CdZnO2 (space group Cm), Sn substituting for Cd (site 4 of 4), 1 in 8 by PBEsol → lattice constant a 22.81 Å, lattice constant b 3.375 Å, lattice constant c 5.963 Å, mean distance from the doped site to its 4 nearest neighbours 2.119 Å, change in volume per atom 0.709 %
Bi2Li (space group C2/m, no. 12) by r²SCAN+rVV10 → shear modulus 9 GPa, Young's modulus 25 GPa
Sr2Pt5Au5 (space group Pmmm) by r²SCAN → unscreened plasma energy of free electrons 4.18 eV, least unscreened plasma energy over polarisations 3.49 eV, plasmonic quality −ε1/ε2 at 633 nm 0.19, sunlight absorbed by an opaque piece 42 %, daylight through a 10 nm film 24 %, width of hyperbolic range 0.00 eV
O_As substitutional defect at the interface between TiN(001) and In0.5Ga0.5As(001), areal density 1.44 × 10¹⁴ cm⁻² by r²SCAN (remark: the Fermi level reaches a band edge; an idealized interface; this method failed its lab check on Si and Ge) → shift of the electron barrier (doped less clean) -0.25 eV